First-principles data

1. wurtzite GaP, under +1.5% shear between [11̄00] and [0001]: LDA (remark: doubtful) conduction-band effective mass 0.17 m0; vs experiment: GaP (F-43m): electron mass = 0.25 m_e (n-type, cyclotron mass, B along [100], pulsed-field cyclotron resonance)
2. PbCdSTe (R3m): PBEsol conduction-band effective mass 0.14 m0